Computed values

At the derived from AMSET without the carriers' screening of phonons (r²SCAN's bands fitted to HSE06's, with spin-orbit coupling), and from the phonons' Boltzmann equation (r²SCAN+rVV10) level, AlInNa2Ge4 (Cc) (temperature: 300) shows a dimensionless figure of merit at 900 K, optimised over electron concentration, with the phonon thermal conductivity scaled from 300 K of 3.37.